Computed values

W3O5(PO4)2 in P-1 by r2SCAN+rVV10 → shear modulus μ 66 GPa, Young modulus 156 GPa
copper indium antimonide (Cu₄In₃Sb) in Cmmm by r²SCAN → ΔH_f 0.21 eV per atom
UCoGa5 in P4/mmm, neutral Co interstitial, 28-atom cell by GGA-PBEsol → maximum displacement of a host atom from its unrelaxed position 0.039 Å
vanadium indium carbide (V₅InC₂) in Immm by PET-OMat-S (machine-learned potential) → ΔH_f -0.28 eV per atom
low-temperature germanium disulfide in Fdd2, electrons as charge carriers by r2SCAN + SOC → thermoelectric power (TEP) at 900 K with doping of 1e+18 per cubic centimetre -741 μV/K, thermoelectric power (TEP) at 900 K with doping of 1e+19 per cubic centimetre -542 μV/K, thermoelectric power (TEP) at 900 K with doping of 1e+20 per cubic centimetre -345 μV/K, thermoelectric power (TEP) at 900 K with doping of 1e+21 per cubic centimetre -153 μV/K
lithium beryllium nitride (LiBeN) in P2₁/c, (001)-oriented surface, thickness t = 4.7 Å by PBEsol+D3(BJ) → calculated minimum direct band gap 1.453 eV
Pt2Zn11 in I-43m by r²SCAN → Bader volume averaged over Pt sites 20.1 Å^3, Bader volume averaged over Zn sites 13.1 Å^3
CrTa2S6 in C2/m, (20-1) surface by r²SCAN → electron work function 5.33 eV
α-ZnP2 in P43212 by r²SCAN (remark: signs depend on the cell's orientation) → Pockels tensor component r41 0.02 pm/V
lanthanum gold tin silicide (La₂Au₂SnSi) in P3m1 by r²SCAN → 5s-projected electron count per Sn site in the occupied bands 1.4, Sn 5s-band center vs. E_F (occupied states) -7.74 eV, 5p-projected electron count per Sn site in the occupied bands 3.1, Sn 5p-band center vs. E_F (occupied states) -2.42 eV, 3p-projected electron count per Si site in the occupied bands 3.2, Si 3p-band center vs. E_F (occupied states) -2.53 eV
MgAg₂GeO₄ in I-4 by r²SCAN → largest longitudinal component of the piezoelectric stress tensor in any direction 0.46 C/m2, absolute value of the hydrostatic piezoelectric charge coefficient 0.0 pC/N, maximum thickness-mode electromechanical coupling coefficient k_t² 1.8 %, maximum e_31,f 0.80 C/m2, largest piezoelectric energy harvesting (PEH) figure of merit 7.4 GPa
Ca-In-Bi compound Ca₂In₄Bi₃ in C2/m by r2SCAN+rVV10 → density 7.60 g/cc
titanium sulfide (Ti₃S₄) in C2/m by HSE → calculated single-spin-channel band gap 0.77 eV
Ag₂Rb₂GeS₄ in C2/c by r2SCAN+rVV10 → bulk elastic modulus 24 GPa
Mn-Pt-Cu-Al compound MnPtCuAl in F-43m, spin-parallel state by vdW-DF2 → calculated bandgap energy 0.00 eV
magnesium cadmium zinc selenide (Mg₂Cd₃ZnSe₆) in C222 by MGGAC → average electron effective mass 0.20 mₑ